DFT results

r2SCAN, from the Fermi surface predicts that In4 Ni1 Sr1 (Cmcm) has a ⟨ωp⟩ of 4.90 eV.

r2SCAN, from the Fermi surface gives La4Pt3Si (Pmn21) a ⟨ωp⟩ of 1.54 eV.

r2SCAN+rVV10, from the Fermi surface gives Ge1 In1 N2 Sr3 (P2_1/m) a ⟨ωp⟩ of 2.61 eV.

r2SCAN, from the Fermi surface gives Rh3 Te4 (C2/m) a ⟨ωp⟩ of 3.53 eV.